HfRuTe [F-43m, cubic] was studied in r2SCAN, where its volume of the conventional unit cell equals 245.5 Å³, its number of formula units Z equals 4 and its volume per atom equals 20.46 Å³. Within PET-MAD-S 1.6 (machine-learned potential), Ta4Si3Ge [Pmmm] is found to have a volume of the conventional unit cell of 128.4 Å³ and a number of formula units Z of 1. OTl2 [R-3m, rhombohedral] was studied in HSE06+D3, where its volume of the conventional unit cell (hexagonal axes, Z = 6) equals 389.5 Å³. Within HSE06, VSiGe [P3212] is found to have a volume of the conventional unit cell of 119.3 Å³ and a number of atoms in the cell of 9. Within PET-OMat-S (machine-learned potential), Al2HfMg [P4/mmm, tetragonal] is found to have a volume of the conventional unit cell (Z = 1) of 72.67 Å³ and a volume per atom of 18.17 Å³. Within AM05, ordered CdAs0.25P1.75 [P2, monoclinic] is found to have a volume of the conventional unit cell of 263.9 Å³ and a number of atoms in the cell of 12. Within AM05, NbS8Ta [P422, tetragonal] is found to have a volume of the conventional unit cell of 182.9 Å³, a number of formula units Z of 1 and a volume per atom of 18.29 Å³. Within r2SCAN, LiMnOTe [Pmma, orthorhombic] is found to have a volume of the conventional unit cell (Z = 2) of 141.4 Å³ and a volume per atom of 17.67 Å³.